Computed values

Formula & Space group & Case & Functional & Result \\
\hline
C54-TiSi$_2$ & - & +0.75% uniaxial strain along [010] & PBE & density of states within about 0.2 eV of the Fermi level 0.375 states/eV per atom; energy relative to the unstrained cell 0.673 meV/atom; uniaxial stress, positive in tension 2.220 GPa \\
Nb2ZrCN2 & P3m1 & - & WC & density of states within about 0.2 eV of the Fermi level 0.439 states/eV per atom \\